Calculated properties

r2SCAN+U run on ZnNiBO4 in Pnma finished: unit cell volume (28 atoms) = 250.9 Å³